CaSe2O5 [Pbca], Na on Ca's site, in the growth that favours it most; r2SCAN with HSE06 band edges; formation energy with Fermi level at valence band top (charge +2) 0.62 eV; formation energy with Fermi level at valence band top (charge 0) 1.09 eV; formation energy with Fermi level at valence band top (charge -1) 2.26 eV
La5P4F [I4]; r2SCAN+rVV10; colour CIELAB (L*) 60; colour CIELAB (a*) -3; colour CIELAB (b*) -3; colour CIELAB (C*) 4
CaLaAgTeSe2 [Cmcm, no. 63]; r2SCAN+rVV10; gap slope with pressure 7.7 meV/GPa; calculated gap slope with log volume -0.30 eV; calculated least direct gap slope with log volume -0.35 eV; hydrostatic bulk modulus 39.0 GPa
Mg2Zn7 [R-3m, no. 166]; r2SCAN; nearest neighbours (Zn–Zn) 2.54 Å; nearest neighbours (Mg–Zn) 2.94 Å
Na2ZnSnO4 [P2/m, no. 10]; r2SCAN; electron density of states mass 0.33 m_e; effective density of conduction states at 300 K 4.7e+18 per cm³; distance to the next conduction band 3.58 eV; hole mass 2.3 m_e; hole density of states mass 7.0 m_e; effective density of valence states at 300 K 4.6e+20 per cm³
CsTlHgCl4 [P21/m, no. 11]; r2SCAN+rVV10; nearest neighbours (Hg–Cl) 2.42 Å; nearest neighbours (Tl–Cl) 3.04 Å; nearest neighbours (Cs–Cl) 3.40 Å
AcRhF7 [P21]; r2SCAN; mean field temperature 14 K; Curie Weiss temperature -13 K; magnon bandwidth 7.1 meV; fastest magnon speed 5.7 km/s
MgCrF6 [R-3, no. 148]; r2SCAN+U; rms displacement along one axis at 0 K (Mg) 0.052 Å; rms displacement along one axis at 0 K (Cr) 0.038 Å; rms displacement along one axis at 0 K (F) 0.063 Å